First-principles data

When B2 NiTi (space group Pm-3m, cubic) is calculated with revPBE, the unit cell volume (Z = 1) is 27.76 Å³.
When C6HfN2V4Zr3 (space group Pm, monoclinic) is calculated with PBEsol, the cell volume (16 atoms) is 167.0 Å³ and the volume per atom is 10.44 Å³.